First-principles data

Formula	Space group	Theory	Remark	Total spin moment [μB/formula unit]
spinel CuRh2S4	Fd-3m	r2SCAN+rVV10	-	0.00
CaCl2F8	C2/c	r²SCAN	-	0.00
Ca₂MnNiO₆	P4/mmm	GGA-PBEsol	another spin order may be lower	2.52
CaCo2Si4O12	C2	r2SCAN+rVV10	other calculations of this phase find no net moment	8.00